First-principles data

crystal; symmetry; case; method; remark; result
NpCuCl₅; C2/c, no. 15; -; r2SCAN+rVV10; -; "energy above the convex hull 72 meV per atom; cohesive energy of the solid 3.95 eV atom⁻¹; D_calc 4.03 g/cm³; E_form (SOC) -1.713 eV atom⁻¹"
inverse spinel SnZn₂O₄; Imma, no. 74; Dy incorporated on the Zn sublattice, Wyckoff position 4e (0, 0.25, 0.64), at the chemical potential limit most favorable to the defect; r2SCAN with HSE06 band edges; further charges may be stable; midgap formation energy 0.06 eV
Aurivillius-phase Ta₂Bi₂SrO₉; Cmc2₁, no. 36; Ti incorporated on the Ta sublattice, at the defect's most favorable μ limit; r2SCAN with HSE06 band edges; further charges may be stable; "charge-state +1 formation energy (EF at the VB maximum) 0.36 eV; charge-state -1 formation energy (EF at the VB maximum) 2.19 eV"
Cu₂RhPt; Cmmm, no. 65; -; HISS; -; frequency of the lowest Γ-point optical mode (negative values denote imaginary frequencies) 29.78 cm-1